| compound | symmetry | system | method | remark | result |
|---|---|---|---|---|---|
| Bi10Te3 | R-3m | - | HSE06+D3 | - | V/N 33.0 A^3/atom |
| SnAlBa | Pnma | - | r2SCAN meta-GGA | - | reflectivity (450 nm) 47 %; reflectivity (550 nm) 45 %; reflectivity (633 nm) 43 %; reflectivity (650 nm) 43 % |
| NaSbSe2 | R-3m | - | r2SCAN meta-GGA | - | V/N 25.8 A^3/atom |
| CsAgScTe3 | P21/m | - | r2SCAN+rVV10 | - | ħω_p 2.13 eV; Fermi velocity v<sub>F</sub> (rms) 4.68 ×10⁵ m/s; λ × ρ<sub>0</sub> 52.2 ×10⁻¹⁶ Ω m²; minimum plasma frequency 0.21 eV; largest principal plasma frequency 2.97 eV; best-axis ρλ 27.1 ×10⁻¹⁶ Ω m² |
| Al<sub>3</sub>IrMg<sub>2</sub> | P6<sub>3</sub>/mmc | - | r2SCAN meta-GGA | - | bulk modulus K 108 GPa |
| theta-Al<sub>2</sub>O<sub>3</sub> | - | F<sub>O</sub> defect, Wyckoff site 4i, x = 0.16, y = 0, z = 0.61 | r2SCAN with HSE06 band edges | further charges may be stable | ε(+/−) − E<sub>v</sub> 6.13 eV; E<sub>c</sub> − ε(+/−) 0.43 eV |
| BaSrBiSbO6 | R3 | holes | HSE06 + SOC | - | Seebeck coefficient (1e+18 cm⁻³ doping, 600 K) 711 μV/K; Seebeck coefficient (1e+19 cm⁻³ doping, 600 K) 513 μV/K; Seebeck coefficient (1e+20 cm⁻³ doping, 600 K) 315 μV/K; Seebeck coefficient (1e+21 cm⁻³ doping, 600 K) 123 μV/K |
| K<sub>3</sub>SbSe<sub>4</sub> | R3c | - | r2SCAN+rVV10 | - | formation energy per atom -1.03 eV per atom |